DFT results

Within DFT-LDA, Ca2PbI6 (P-31m, no. 162) is found to have a volume of the conventional unit cell of 339.5 Å³ and a number of formula units Z of 1.
LiPtInGa (F-43m, no. 216) was studied in GGA-PBEsol, where its volume of the conventional unit cell equals 253.3 Å³ and its number of formula units Z equals 4.
Within r2SCAN+U, Nd2ZnMnO6 (C2/m, no. 12) is found to have a volume of the conventional unit cell (Z = 2) of 230.4 Å³.
Ta4InTe4Se4 (F-43m) was studied in MACE-MPA-0 (machine-learned potential), where its volume of the conventional unit cell equals 1394 Å³ and its number of formula units Z equals 4.
LaHfTaO6 (Cm) was studied in GGA-PBE, where its volume of the conventional unit cell equals 271.4 Å³ and its number of atoms in the cell equals 18.
Within r2SCAN+rVV10, BaCaO2 (Pnma) is found to have a volume of the conventional unit cell (16 atoms) of 278.1 Å³.
Within r²SCAN, Ca5Ag2Si2 (Cmce, no. 64) is found to have a volume of the conventional unit cell (Z = 4) of 956.9 Å³.
Within r2SCAN+rVV10, CoTi2O5 (Cmcm, no. 63) is found to have a volume of the conventional unit cell of 360.6 Å³, a number of formula units Z of 4 and a volume per atom of 11.27 Å³.